| crystal | symmetry | theory | layer thickness between outermost atomic planes [Å] | layer strain upon isolation from the bulk [%] | basal spacing of the crystal [Å] | shortest interlayer contact [Å] |
|---|---|---|---|---|---|---|
| rhombohedral SmSI | R-3m | r²SCAN+rVV10 | 7.59 | 0.0 | 10.91 | 4.24 |